Crystal & Space group & Theory & Unit-cell edge length a [Å] & Unit cell dimension b [Å] & Lattice constant c [Å] \\
\hline
MoCS & Cmc21 & DFT (PBEsol) & 3.015 & 10.10 & 4.542 \\